Calculated properties

V3PtC (#74); r²SCAN; E_form: -0.55 eV per atom
NaLi6TaO6 (#166); r²SCAN; E_form: -2.35 eV per atom
Fe2CoNi9 (#123); r²SCAN (remark: doubtful: it includes the strain energy of another functional's geometry); E_form: -0.07 eV per atom
MnFeAl2 (#65); r²SCAN; E_form: -0.29 eV per atom
BiAl2O5 (Pnma), no spin; r2SCAN+rVV10; E_form: -2.50 eV per atom
LaCo2Ga2 (I4/mmm); r²SCAN; E_form: -0.35 eV per atom
CrB-type NiB; r2SCANh; E_form: -0.25 eV per atom [measured: formation enthalpy = -46.4 kJ/mol (orthorhombic, 298 K)]
Ru2Al (#63); r²SCAN; E_form: -0.39 eV per atom
Mg2Ge3S3Se2 (#166); optB88-vdW; E_form: -0.80 eV per atom
Cs2Cu2ThSe4 (#12); r2SCAN+rVV10; E_form: -1.33 eV per atom
K4ZnU3N8 (#166); r²SCAN; E_form: -0.91 eV per atom
GeC11F24 (Pc), no spin; rev-vdW-DF2; E_form: -1.23 eV per atom
ScTiN2 (#12); r²SCAN; E_form: -2.05 eV per atom
KMg4Bi3 (#123); PBEsol; E_form: -0.35 eV per atom
LaGa2Ge2 (#164); r²SCAN; E_form: -0.49 eV per atom
cubic SrF2 (#225); r²SCAN; E_form: -4.24 eV per atom [measured: formation enthalpy = -1215 kJ/mol (298 K)]
Mn2FeZnC (#123); r²SCAN; E_form: -0.04 eV per atom
KYZnCl6 (#149); PET-OMat-S (machine-learned potential); E_form: -2.03 eV per atom
YCu3Te3 (#148); r²SCAN; E_form: -0.61 eV per atom
AgInSeS (#160), (1,1) superlattice; HSE06; E_form: -0.45 eV per atom
SrCdSbH (P3m1); r2SCAN+rVV10; E_form: -0.67 eV per atom
Sr6As3P (Cm); LDA (remark: doubtful: it includes the strain energy of another functional's geometry); E_form: -1.22 eV per atom
Cs2NaAs (#194); r2SCAN+rVV10; E_form: -0.49 eV per atom
ordered TiGe1.5Si0.5 (#51); r²SCAN; E_form: -0.43 eV per atom